DFT results

Be2Zn2STe3 [R3m], +3.38% shear strain between [11-20] and [0001] by r²SCAN+D3(BJ) -> calculated minimum direct energy gap 1.216 eV
Cu2CrS4 [P-42m, tetragonal], +2% biaxial strain parallel to (001) by DFT-LDA -> lowest zone-center optical phonon frequency (negative if imaginary) 93.58 cm^-1
K2LiHgCl5 [Cmc21, orthorhombic] by r²SCAN+rVV10 -> average QTAIM atomic volume of K 20.5 Å^3, average QTAIM atomic volume of Li 3.6 Å^3, average QTAIM atomic volume of Hg 20.1 Å^3, average QTAIM atomic volume of Cl 32.6 Å^3
MgRu5Ga6 [Immm, orthorhombic] by DFT (r2SCAN) -> average QTAIM atomic volume of Mg 5.2 Å^3, average QTAIM atomic volume of Ru 17.6 Å^3, average QTAIM atomic volume of Ga 12.3 Å^3
CuHgBe2GaTe5 [C2, monoclinic], H interstitial by r²SCAN+rVV10, against HSE06's band edges -> ionization energy of the deepest defect level, measured from the nearer band edge 0.58 eV, donor level below the CBM 0.94 eV, acceptor ionisation energy (E_A − E_V) 0.58 eV, ΔE_form(H_i, q = +1) at the VBM 1.36 eV
Ca2SF2 [P-3m1, trigonal], absolute temperature 300 K by DFT (r2SCAN) -> κ_L 6.6 W/m-K, lattice thermal conductivity without isotope scattering 6.7 W/m-K, lattice contribution to the thermal conductivity with 100 nm grains 5.2 W/m-K, lattice contribution to the thermal diffusivity 3.1 mm²/s, constant-volume volumetric heat capacity ρc_v 2.16 MJ/(m³ K), anharmonic phonon line width in % of frequency (heat-capacity-weighted average) 2.2
CdAlSbS [I212121] by hybrid DFT (HSE06) -> cell volume per atom 27.4 Å³ per atom
BaNi3V2O8(OH)2 [R-3m, rhombohedral] by r²SCAN+U -> Ba 5p orbital occupancy per atom 5.9, Ba 5p-band center vs. VBM (occupied states) -11.46 eV, Ni 3d orbital occupancy per atom 8.2, Ni 3d-band center vs. VBM (occupied states) -2.69 eV, V 3d orbital occupancy per atom 2.9, V 3d-band center vs. VBM (occupied states) -3.88 eV
Li3Ga [Fm-3m, cubic], under 3 GPa pressure by DFT (PBEsol) -> density of electronic states g(E) within roughly 0.2 eV on either side of the Fermi level 0.371 states/eV per atom, average Fermi velocity 8.430 10⁵ m/s
C13H28N2O13 [P1] by r²SCAN+rVV10 -> second-order elastic constant C44 1.6 GPa, second-order elastic constant C55 5.3 GPa, second-order elastic constant C66 6.7 GPa, second-order elastic constant C14 -0.9 GPa, second-order elastic constant C15 1.7 GPa, second-order elastic constant C16 2.0 GPa
Co2NiSi [P4/mmm, tetragonal] by DFT (r2SCAN) -> calculated band gap 0.00 eV
BaMg9Au3 [C2/m, monoclinic] by DFT (r2SCAN) -> worst-axis resistivity scaling figure of merit ρ_0 × λ 20.8 ×10⁻¹⁶ Ω m²